## CaLaON (space group No. 123)
r²SCAN + SOC results
remark: The undoped crystal's own electrons and holes change the coefficient by 10 μV/K or more up to 10¹⁹ per cm³ at 600 K and up to 10²⁰ at 900 K, and the second set's often at heavier doping and lower temperature too. Those values, of which some even have their sign reversed, hang on the gap, and on giving electrons and holes the same relaxation time. r2SCAN usually makes a gap too narrow. HSE06 gives these bands a gap of 0.90 eV
undoped a-axis Seebeck coefficient at room temperature: -140 uV/K
undoped a-axis Seebeck coefficient at 600 K: -82 uV/K
undoped a-axis Seebeck coefficient at 900 K: -57 uV/K
S_c (undoped, 300 K): -66 uV/K
S_c (undoped, 600 K): -160 uV/K
S_c (undoped, 900 K): -247 uV/K

## Hg3BeTe4 (space group No. 121)
r²SCAN + SOC results
remark: The undoped crystal's own electrons and holes change the coefficient by 10 μV/K or more up to 10¹⁹ per cm³ at 600 K and up to 10¹⁹ at 900 K, and the second set's often at heavier doping and lower temperature too. Those values, of which some even have their sign reversed, hang on the gap, and on giving electrons and holes the same relaxation time. r2SCAN usually makes a gap too narrow. HSE06 gives these bands a gap of 0.60 eV
undoped a-axis Seebeck coefficient at room temperature: -326 uV/K
undoped a-axis Seebeck coefficient at 600 K: -175 uV/K
undoped a-axis Seebeck coefficient at 900 K: -130 uV/K
S_c (undoped, 300 K): -301 uV/K
S_c (undoped, 600 K): -146 uV/K
S_c (undoped, 900 K): -96 uV/K

## AgSnSbS4 (space group No. 74)
HSE06 + SOC results
S_c (undoped, 300 K): -142 uV/K
S_c (undoped, 600 K): -110 uV/K
S_c (undoped, 900 K): -107 uV/K

## Y3AlC3 (space group No. 51)
HSE06 + SOC results
S_c (undoped, 300 K): 6 uV/K
S_c (undoped, 600 K): 8 uV/K
S_c (undoped, 900 K): 7 uV/K

## BaSeS2 (space group No. 113)
r²SCAN + SOC results
intrinsic Seebeck coefficient at 900 K: -385 uV/K

## K4BeP2 (space group No. 166)
r²SCAN + SOC results
intrinsic Seebeck coefficient at 900 K: -794 uV/K

## RbZn4P3 (space group No. 123)
HSE06 + SOC results
intrinsic Seebeck coefficient at 600 K: -381 uV/K
intrinsic Seebeck coefficient at 900 K: -255 uV/K

## Na3As (space group No. 194)
r²SCAN + SOC results
remark: The undoped crystal's own electrons and holes change the coefficient by 10 μV/K or more up to 10¹⁸ per cm³ at 600 K and up to 10¹⁹ at 900 K, and the second set's often at heavier doping and lower temperature too. Those values, of which some even have their sign reversed, hang on the gap, and on giving electrons and holes the same relaxation time. r2SCAN usually makes a gap too narrow. HSE06 gives these bands a gap of 0.66 eV
undoped a-axis Seebeck coefficient at 600 K: -412 uV/K
undoped a-axis Seebeck coefficient at 900 K: -263 uV/K
S_c (undoped, 600 K): -504 uV/K
S_c (undoped, 900 K): -340 uV/K